According to r²SCAN, C1 Ni1 Rh2 Zn1 (space group P4/mmm) has an average Ni Bader charge of 0.35 e, an average Rh Bader charge of -0.01 e, an average Zn Bader charge of 0.52 e and an average C Bader charge of -0.84 e.